First-principles data

[r2SCAN+rVV10] TaS2 in R-3m: elastic constant (C11) = 179 GPa, elastic constant (C12) = 38.9 GPa, elastic constant (C13) = 10.5 GPa, elastic constant (C33) = 47.5 GPa, elastic constant (C44) = 8.8 GPa
[r2SCAN+U] MnO4Sb in Pbcn, orthorhombic: elastic constant (C11) = 222 GPa, elastic constant (C12) = 120 GPa, elastic constant (C13) = 127 GPa, elastic constant (C22) = 262 GPa, elastic constant (C23) = 125 GPa, elastic constant (C33) = 304 GPa